Simulation summary

formula	space group	method	plasma energy of the free electrons [eV]
Hf2CuSi2	C2/m, No. 12	r²SCAN, from the optical spectrum	3.56
Mg6Ti3O5N4	P-3m1, No. 164	r²SCAN, from the optical spectrum	2.21
SrZr2N3	P-3m1, No. 164	r²SCAN, from the optical spectrum	4.35
CaCu6O8	Fm-3m, No. 225	r²SCAN, from the optical spectrum	1.46